* P-3m1 Ti2O(10-10) on Pmn21 Cu2HgSiSe4(010): r²SCAN+rVV10 shortest distance across 2.40 Å, interface dipole -0.674 eV
* Bi3B6O14 (P1): r2SCAN shear modulus 50.3 GPa, Young's modulus 122 GPa, Poisson ratio 0.22, density 6.21 g/cm³, hydrostatic bulk modulus 68.5 GPa, universal anisotropy index 0.85
* Co2Ge3Se3 (R-3): r2SCAN energy above hull 0.0 meV/atom, cohesive energy 3.90 eV/atom, density 6.67 g/cm³; vs observed: CoGe1.5Se1.5 (alloy, rhombohedral, R-3): density 6.643 g/cm³ (X-ray density)
* R-3m Bi2Se3(0001) on P63mc CdBr2(0001) [4H polytype]: r²SCAN+rVV10 work of separation 0.245 J/m², shortest distance across 3.82 Å, interface dipole -0.00742 eV
* Mg5AgIn4 (P4/mmm), (105)-oriented surface, Mg5AgIn4 termination above Mg5AgIn4: r2SCAN tensile surface stress averaged over directions 1.4 N/m
* half-Heusler TiNiSn, p-type conduction: HSE06 + SOC Seebeck coefficient at 600 K (doping 1e+18 per cm³) 187 μV/K, Seebeck coefficient at 600 K (doping 1e+19 per cm³) 520 μV/K, Seebeck coefficient at 600 K (doping 1e+20 per cm³) 339 μV/K, Seebeck coefficient at 600 K (doping 1e+21 per cm³) 149 μV/K
* K2CrO3 (C2/c): r²SCAN+U nearest neighbours (Cr–O) 1.74 Å, nearest neighbours (K–O) 2.65 Å
* In2Ti2O7 (C2/m), Co at the In position (CoIn), in the growth that favours it most: r²SCAN with HSE06 band edges (remark: further charges may be stable) formation energy with Fermi level at valence band top (charge +2) -0.92 eV, formation energy with Fermi level at valence band top (charge +1) 0.02 eV, formation energy with Fermi level at valence band top (charge 0) 1.26 eV, formation energy with Fermi level at valence band top (charge -1) 3.80 eV, formation energy with Fermi level at valence band top (charge -2) 9.03 eV
* BaFe4As4 (P4/mmm): PBEsol formation energy -0.31 eV/atom
* KPbCl3 (Cmcm): r²SCAN shifted to the HSE06 gap + SOC refractive index at 589 nm (along a) 1.99, refractive index at 589 nm (along b) 1.96, refractive index at 589 nm (along c) 2.00
* Sr3AlSb3 (Cmce), (100) surface, ending in 2 Sr over 2 Sb, from the bulk band edges: r²SCAN+rVV10 surface electron affinity 2.96 eV
* SrSnSi3O9 (P-6c2), antisite Sn on the Si sublattice (SnSi): r²SCAN with HSE06 band edges unpaired electrons (charge 0) 0.00, unpaired electrons (charge -1) 1, unpaired electrons (charge -2) 0.00
* Sr2LaZn6 (P6/mmm): r2SCAN resistivity times mean free path along worst axis 16.6 ×10⁻¹⁶ Ω m²
* BeAg2IBr3 (Cm): PBEsol mean electronic relative permittivity 4.126, long-wavelength refractive index (mean over directions) 2.031
* Mn2BrCl4 (Fdd2): r²SCAN+U+rVV10 nearest neighbours (Mn–Cl) 2.34 Å, nearest neighbours (Mn–Br) 2.52 Å
* Y3As5O12 (R3), (01-12)-oriented surface: r2SCAN surface energy 0.78 J/m2
* Sr2(CN2)Cl2 (C2/m), at 300 K: r2SCAN frequency below which heat is carried (50%) 57 cm-1, frequency below which heat is carried (90%) 128 cm-1
* indium monoselenide (0001) (P6_3/mmc)/K2MgH4(001) (I4/mmm) interface: r²SCAN+rVV10 with HSE06 band edges valence offset (film less substrate) -0.94 eV, conduction offset (film less substrate) -4.42 eV
* GaAl3As3Sb (R3m): GFN1-xTB (tight binding) elastic Debye temperature 274.8 K
* Sn2SiS4 (P2_1/c), electron transport: r²SCAN + SOC Seebeck coefficient at 900 K (doping 1e+18 per cm³) -710 μV/K, Seebeck coefficient at 900 K (doping 1e+19 per cm³) -511 μV/K, Seebeck coefficient at 900 K (doping 1e+20 per cm³) -313 μV/K, Seebeck coefficient at 900 K (doping 1e+21 per cm³) -118 μV/K
* InCrTaO6 (P4_2nm): r²SCAN+U mean Bader charge (In) 2.03 e, mean Bader charge (Cr) 2.13 e, mean Bader charge (Ta) 3.04 e, mean Bader charge (O) -1.20 e
* Ti6CSb2 (P-62m): SevenNet-l3i5 (machine-learned potential) (remark: without LO-TO splitting) highest zone-center phonon frequency 439 cm-1
* LaCuO2 (P6_3/mmc): PET-MAD-S 1.6+D3(BJ) (machine-learned potential) shear modulus (Hill average) 26.27 GPa, Young's modulus (Hill average) 72.82 GPa, elastic constant C11 158.4 GPa, elastic constant C12 68.76 GPa, elastic constant C13 80.17 GPa, elastic constant C33 190.2 GPa
* BaIn2O4 (P2_1/m), at 600 K: r2SCAN cubic forces at classical thermal displacements percent of harmonic 23, four phonon percent of heat carrying phonons scattering 10, tunnelling percent of conductivity 14
* BaSrMgP2 (Cmc2_1): r²SCAN+rVV10 calculated band gap 1.31 eV
* cobalt ludwigite (Co3O2(BO3)): r²SCAN+U (remark: without LO-TO splitting) highest zone-center phonon frequency 1347 cm-1
* ScGeSbO6 (P4_2nm), W at the Sb position (WSb): r²SCAN with HSE06 band edges emission width at 300 K (hole capture at charge 0) 0.72 eV
* triclinic RuP4, (22-1)-oriented surface, 2 P termination above Ru3P8, from the bulk band edges: HSE06 surface electron affinity 3.73 eV
* La2(CN2)NI (Cmmm): r2SCAN electron density of states mass 0.85 m_e, effective density of conduction states at 300 K 2e+19 per cm³, distance to the next conduction band 0.86 eV, hole mass 1.6 m_e, hole density of states mass 1.9 m_e, effective density of valence states at 300 K 6.4e+19 per cm³
* TlCaBiCl6 (P-31c): r²SCAN+rVV10 electron density of states mass 4.6 m_e, effective density of conduction states at 300 K 2.5e+20 per cm³, distance to the next conduction band 0.00 eV, hole mass 1.2 m_e, hole density of states mass 1.1 m_e, effective density of valence states at 300 K 2.9e+19 per cm³
* SbAlO3 (Cm), on the lattice of SbGaO3: r2SCAN mean distance to the nearest neighbour 1.885 Å, mean distance from the Al site to its 5 nearest neighbours 1.923 Å
* Cs2RhNp2Se6 (P-1): r²SCAN+rVV10 nearest neighbours (Rh–Se) 2.58 Å, nearest neighbours (Np–Se) 2.83 Å, nearest neighbours (Cs–Se) 3.54 Å